{"compound": "a-La₀.₅Nb₀.₅O₂", "method": "r2SCAN+rVV10", "remark": "a learned potential made the glass", "high-frequency relative permittivity (ε∞)": 4.34, "ε(0)": 22.7}
{"compound": "YCoSi₃", "space_group": "I4mm", "method": "r2SCAN", "400–700 nm absorption cross section per volume of a sphere in water in the small-particle limit [μm²/μm³]": 12, "700–1350 nm absorption cross section per volume of a sphere in water in the small-particle limit [μm²/μm³]": 3.9}
{"compound": "YAuSe₂", "space_group": "C2/m", "method": "mTASK", "directionally averaged hole effective mass (harmonic mean) [m0]": 0.474}
{"compound": "GdTi₆Sn₄", "space_group": "R-3m", "method": "r2SCAN", "bulk resistivity times mean free path along the axis where the product is largest [×10⁻¹⁶ Ω m²]": 38.3, "transport spin polarization Pt [%]": 27}
{"compound": "SrAl₂Se₄", "space_group": "Cccm", "system": "Br_Se center, Wyckoff position 8l (0.24, 0.92, 0), growth limit with the lowest defect formation energy", "method": "r2SCAN+rVV10 with HSE06 band edges", "remark": "further charges may be stable", "formation energy at the VBM for charge state +1 [eV]": -1.16, "formation energy at the VBM for charge state 0 [eV]": 2.08, "formation energy at the VBM for charge state -1 [eV]": 4.85}
{"compound": "Zn2VN3", "space_group": "Cmc21", "method": "r2SCAN", "phonon free energy Fph(50 K) [meV/atom]": 72, "phonon free energy Fph(100 K) [meV/atom]": 70, "phonon free energy Fph(200 K) [meV/atom]": 61, "phonon free energy Fph(298 K) [meV/atom]": 46, "phonon free energy Fph(600 K) [meV/atom]": -37, "phonon free energy Fph(1000 K) [meV/atom]": -202}
{"compound": "YSc2Ni", "space_group": "Immm", "method": "r2SCAN", "real dielectric function ε1(633 nm)": -0.74, "optical dielectric constant (imaginary part, 633 nm)": 13}
{"compound": "RuCuIr2", "space_group": "Fm-3m", "method": "PBEsol", "formation energy per atom [eV atom⁻¹]": 0.4}
{"compound": "C-type terbium sesquioxide", "experiment": "density = 7.81 g/cm³ (cubic)", "method": "r2SCAN", "remark": "4f levels left out", "formation energy relative to the convex hull [meV/atom]": 0.0, "volumetric mass density [g/cc]": 7.99}
{"compound": "GaAsO4", "space_group": "Cmmm", "experiment": "GaAsO4 (P3121): formation enthalpy = -240.6 kcal/mol (298 K)", "method": "LDA", "formation energy per atom [eV atom⁻¹]": -1.7}
{"compound": "KCr₃(SO₄)₂(OH)₆", "space_group": "R-3m", "method": "r2SCAN+U shifted to the HSE06 gap", "ordinary index no at 589 nm (E ⊥ c)": 1.74, "refractive index n in the crystallographic c direction at λ = 589 nm": 1.71}
{"compound": "Sb3AsTe6", "space_group": "P21/m", "system": "holes", "method": "HSE06 + spin-orbit coupling", "maximum PF/τ at 300 K [×10¹⁰ W/(m K² s)]": 8.7, "maximum PF/τ at 600 K [×10¹⁰ W/(m K² s)]": 13, "maximum PF/τ at 900 K [×10¹⁰ W/(m K² s)]": 16}
{"compound": "Ba2SrSeO6", "space_group": "Fm-3m", "system": "interstitial O, in the growth that favours it most", "method": "r2SCAN with HSE06 band edges", "remark": "further charges may be stable", "formation energy at the VBM for charge state 0 [eV]": 2.70, "formation energy at the VBM for charge state -1 [eV]": 6.19, "formation energy at the VBM for charge state -2 [eV]": 9.74}
{"compound": "IrBiP", "space_group": "P21/c", "method": "r2SCAN + spin-orbit coupling", "remark": "The undoped crystal's own electrons and holes change the coefficient by 10 μV/K or more up to 10¹⁸ per cm³ at 300 K, up to 10¹⁹ at 600 K and up to 10²⁰ at 900 K, and the second set's often at heavier doping and lower temperature too. Those values, of which some even have their sign reversed, hang on the gap, and on giving electrons and holes the same relaxation time. r2SCAN usually makes a gap too narrow. HSE06 gives these bands a gap of 0.44 eV", "300 K conductivity-to-relaxation-time ratio (undoped) [×10¹⁸ per Ω m s]": 0.035, "600 K conductivity-to-relaxation-time ratio (undoped) [×10¹⁸ per Ω m s]": 0.97, "900 K conductivity-to-relaxation-time ratio (undoped) [×10¹⁸ per Ω m s]": 3.6}
{"compound": "HoCuP₂", "space_group": "P4/nmm", "method": "r2SCAN", "lightness (L*)": 71, "CIELAB a*": -1, "CIELAB b*": 7, "C*ab": 7}
{"compound": "iridium pernitride (IrN₂)", "space_group": "P2₁/c", "system": "Niᵢ center", "method": "r2SCAN", "remark": "may include the filling of a band", "E_bind (single Ni interstitial) [eV]": -5.94}